| Compound | Symmetry | Theory | Remark | Result | expt. |
|---|---|---|---|---|---|
| Cs3Rb3VBr8 | R-3m | r²SCAN+U+rVV10 | - | energy above the convex hull 72 meV per atom; density ρ 3.43 g/cm³ | - |
| Ba2CaOsN4 | Pmmn | r2SCAN | - | energy above the convex hull 49 meV per atom; cohesive energy 4.87 eV/atom; density ρ 6.12 g/cm³; energy of formation including the spin-orbit interaction -0.697 eV/atom | - |
| C7H13N3O3 | P21 | r²SCAN+rVV10 | - | energy above the convex hull 120 meV per atom; cohesive energy 4.52 eV/atom; density ρ 1.43 g/cm³ | - |
| KSO2Cl | P21 | r2SCAN | - | energy above the convex hull 46 meV per atom; cohesive energy 3.70 eV/atom; density ρ 1.99 g/cm³ | - |
| Rb2PBr5 | I4mm | r²SCAN+rVV10 | - | energy above the convex hull 27 meV per atom; cohesive energy 2.75 eV/atom; density ρ 3.65 g/cm³ | - |
| Nd2MgRuO6 | P21/c | r2SCAN | 4f levels left out | energy above the convex hull 0.0 meV per atom; density ρ 7.01 g/cm³; total moment (4f moments not included) 2 μB per formula unit | - |
| Na2HgOBr2 | Cmcm | r²SCAN+rVV10 | - | energy above the convex hull 60 meV per atom; cohesive energy 2.77 eV/atom; density ρ 4.54 g/cm³; energy of formation including the spin-orbit interaction -1.300 eV/atom | - |
| RaScF5 | Cmcm | r2SCAN | - | energy above the convex hull 7 meV per atom; cohesive energy 5.60 eV/atom; density ρ 6.07 g/cm³; energy of formation including the spin-orbit interaction -4.187 eV/atom | - |
| CsNaThO3 | P21/m | r2SCAN | - | energy above the convex hull 64 meV per atom; cohesive energy 5.41 eV/atom; density ρ 5.61 g/cm³; energy of formation including the spin-orbit interaction -2.704 eV/atom | - |
| Mg3NiO4 | Cmmm | r²SCAN+U | - | energy above the convex hull 8 meV per atom; density ρ 4.39 g/cm³ | - |
| LiLaO2 | P21/c | r2SCAN | - | energy above the convex hull 10 meV per atom; cohesive energy 5.83 eV/atom; density ρ 5.64 g/cm³ | - |
| K4TlAt5 | I4/mmm | r²SCAN+rVV10 | - | energy above the convex hull 4 meV per atom; density ρ 5.12 g/cm³; energy of formation including the spin-orbit interaction -1.184 eV/atom | - |
| LiNdBe2H8 | P-3 | r2SCAN | 4f levels left out | energy above the convex hull 10 meV per atom; density ρ 2.60 g/cm³ | - |
| SbP2O7 | P21/c | r2SCAN | - | energy above the convex hull 73 meV per atom; cohesive energy 4.90 eV/atom; density ρ 3.48 g/cm³; energy of formation including the spin-orbit interaction -1.978 eV/atom | - |
| Rb2K3OsO6 | C2/m | r2SCAN | - | energy above the convex hull 12 meV per atom; cohesive energy 3.94 eV/atom; density ρ 4.48 g/cm³; energy of formation including the spin-orbit interaction -1.510 eV/atom | - |
| MgZn4Co6O16 | Cm | r²SCAN+U | - | energy above the convex hull 141 meV per atom; density ρ 5.63 g/cm³ | - |
| CuMnCl5 | C2/c | r²SCAN+U+rVV10 | - | energy above the convex hull 58 meV per atom; density ρ 3.10 g/cm³ | - |
| CsCd(NO2)3 (cesium cadmium nitrite) | R3 | r2SCAN | - | energy above the convex hull 101 meV per atom; cohesive energy 3.73 eV/atom; density ρ 3.93 g/cm³ | - |
| La2FeSnO6 | R-3 | r²SCAN+U | - | energy above the convex hull 49 meV per atom; density ρ 6.91 g/cm³; energy of formation including the spin-orbit interaction -2.811 eV/atom | - |
| MgHg(SeO4)2 | C2/m | r2SCAN | - | energy above the convex hull 0.0 meV per atom; cohesive energy 3.59 eV/atom; density ρ 5.05 g/cm³; energy of formation including the spin-orbit interaction -1.083 eV/atom | - |
| Ba2TeCl2 | P-3m1 | r²SCAN+rVV10 | - | energy above the convex hull 18 meV per atom; cohesive energy 4.56 eV/atom; density ρ 4.29 g/cm³; energy of formation including the spin-orbit interaction -2.643 eV/atom | - |
| NaGaF4 | Pbcn | r2SCAN | - | energy above the convex hull 0.0 meV per atom; cohesive energy 4.22 eV/atom; density ρ 3.82 g/cm³ | - |
| NaS2 (sodium tetrasulfide) | I-42d | r2SCAN | - | energy above the convex hull 0.0 meV per atom; cohesive energy 3.04 eV/atom; density ρ 2.13 g/cm³ | density 2.08 g/cm³ |
| K3Ca2USe6 | C2/m | r²SCAN+rVV10 | - | energy above the convex hull 0.0 meV per atom; cohesive energy 4.26 eV/atom; density ρ 4.33 g/cm³; energy of formation including the spin-orbit interaction -1.820 eV/atom | - |